DFT results

Within r2SCAN meta-GGA, Sc3RuB7 in Cmcm is found to have an absorption of a small sphere in water (400 to 700 nm) of 12 μm²/μm³ and an absorption of a small sphere in water (700 to 1350 nm) of 5.2 μm²/μm³.
monoclinic Ba3P14 in P2_1/c was studied in HSE06 hybrid DFT, where its computed band gap equals 2.45 eV.
monoclinic K2NaBiBr6 in P2_1/c was studied in r2SCAN+SOC, where its r2SCAN gap with the coupling equals 2.85 eV.
Within r2SCAN+U, cubic Ra2MnPuO6 in Fm-3m is found to have an electrons per atom (filled shells, O 2p) of 5.0 and a band centre from the valence band top (filled shells, O 2p) of -2.59 eV.
Mg9V10O24 in P-1 was studied in r2SCAN+U, where its elastic constant (C24) equals -16.6 GPa, its elastic constant (C25) equals 0.4 GPa, its elastic constant (C26) equals 6.8 GPa, its elastic constant (C34) equals -4.0 GPa, its elastic constant (C35) equals -3.0 GPa and its elastic constant (C36) equals -1.8 GPa.
monoclinic Sc3Pd7 in C2/m was studied in r2SCAN meta-GGA, where its elastic constant (C46) equals -0.5 GPa.
P-type conduction in hexagonal LiTcO4·3H2O in P6_3mc was studied in r2SCAN+SOC (remark: The holes are so heavy that they may hop rather than move in bands, which the calculation assumes), where its highest power factor over relaxation time (300 K) equals 11 ×10¹⁰ W/(m K² s), its highest power factor over relaxation time (600 K) equals 17 ×10¹⁰ W/(m K² s) and its highest power factor over relaxation time (900 K) equals 18 ×10¹⁰ W/(m K² s).
Within r2SCAN+rVV10, triclinic chromium phosphorus tetrasulfide in P-1 (600 K) is found to have a median free path (heat carriers) of 17 nm, a median speed (heat carriers) of 2.9 km/s and a median lifetime (heat carriers) of 5.4 ps.
Within r2SCAN meta-GGA, Hg4CdS3Se2 in R3m is found to have a volume of 22.1 Å³ per atom.
Within r2SCAN+D3(BJ), orthorhombic ScTeCl in Pmmn is found to have a mean electron effective mass of 1.55 electron masses.
tetragonal Sc2TiInN in P4/mmm was studied in r2SCAN meta-GGA, where its field gradient Vzz (N) equals -1.20 ×10²¹ V/m², its field gradient's asymmetry (N) equals 0.00, its quadrupole coupling size (N) equals 0.594 MHz and its highest NQR line (N) equals 0.446 MHz.
Mg5InGa4 in P4/mmm was studied in r2SCAN meta-GGA, where its resistivity times mean free path along worst axis equals 8.26 ×10⁻¹⁶ Ω m².